r2SCAN+rVV10 gives TlLaSe₂ (R3̄m) a V/N of 31.7 Å3/atom.

HSE predicts that arsenic dioxide (P1̄) has a theoretical band gap of 4.69 eV.